Calculated properties

At the hybrid DFT (HSE06) level, RbH3Te (space group Pnnm) shows a calculated E_g^dir of 1.57 eV, a calculated band gap including spin-orbit coupling of 1.17 eV and a calculated SOC-corrected minimum direct gap of 1.49 eV.
According to hybrid DFT (HSE06), AcPuO5H (space group C2/c) has a calculated E_g^dir of 2.62 eV.
At the r2SCAN+rVV10 level, Rb3Pb2PaS6 (space group C2/m) shows a calculated E_g^dir of 1.87 eV and a calculated band gap including spin-orbit coupling of 1.69 eV.
At the hybrid DFT (HSE06) level, hexagonal TlNiF3 (space group P63/mmc) shows a calculated E_g^dir of 5.09 eV and a calculated band gap including spin-orbit coupling of 5.02 eV.
At the hybrid DFT (HSE06) level, C6H13InO3 (space group P1) shows a calculated E_g^dir of 5.30 eV and a calculated band gap including spin-orbit coupling of 5.25 eV.
At the hybrid DFT (HSE06) level, CsNa2AuO2 (space group Pnnm) shows a calculated E_g^dir of 3.19 eV, a calculated band gap including spin-orbit coupling of 2.99 eV and a calculated SOC-corrected minimum direct gap of 2.99 eV.
According to r2SCAN+rVV10, RbLaIn2Cl6 (space group R3) has a calculated E_g^dir of 3.59 eV.
According to hybrid DFT (HSE06), AgPSe3 (space group C2/m) has a calculated E_g^dir of 1.78 eV and a calculated band gap including spin-orbit coupling of 1.55 eV.
At the hybrid DFT (HSE06) level, V2O3F3 (space group P1) shows a calculated E_g^dir of 2.85 eV.
According to hybrid DFT (HSE06), CaY2Ge4O12 (space group Cmme) has a calculated E_g^dir of 5.27 eV.
According to hybrid DFT (HSE06), La2SiCl2 (space group P-3m1) has a calculated E_g^dir of 0.90 eV and a calculated band gap including spin-orbit coupling of 0.68 eV.
At the hybrid DFT (HSE06) level, TlZnO(AsO4) (space group Pnnm) shows a calculated E_g^dir of 2.39 eV and a calculated band gap including spin-orbit coupling of 2.17 eV.
At the r2SCANh level, Bi4Ge3O12 (space group I-43d) shows a calculated E_g^dir of 5.00 eV, a calculated band gap including spin-orbit coupling of 4.50 eV, a mass per unit volume of 7.09 g/cc and an energy relative to competing phases of -29 meV atom⁻¹. Experimentally, Bi4Ge3O12 (I-43d) has a band gap of 4.1 eV (eulytite, 298 K, approximate value) and a density of 7.13 g/cm³ (cubic).
At the hybrid DFT (HSE06) level, LaCuTe2 (space group P-42_1m) shows a calculated E_g^dir of 1.76 eV, a calculated band gap including spin-orbit coupling of 1.57 eV and a calculated SOC-corrected minimum direct gap of 1.57 eV.
At the hybrid DFT (HSE06) level, LiAc2WO6 (space group P2_1/c) shows a calculated E_g^dir of 1.69 eV.
At the hybrid DFT (HSE06) level, PdIBr4 (space group P-1) shows a calculated E_g^dir of 1.22 eV.